* Zr3Se4 (space group Cmmm): r²SCAN reflectance (450 nm) 22 %, reflectance (550 nm) 33 %, reflectance (633 nm) 56 %, reflectance (650 nm) 59 %
* SrZnPF (space group No. 129), 600 K: r²SCAN frequency below which heat is carried in 100 nm grains (50%) 72 cm-1, frequency below which heat is carried in 100 nm grains (90%) 154 cm-1
* CsRbAgSb (space group Ama2): PBEsol lowest optical phonon at the zone centre (negative if imaginary) 32.83 cm⁻¹
* TlInF6 (space group P-31c): r²SCAN electron mass (in the ab plane) 0.52 m_e, electron mass (along c) 0.47 m_e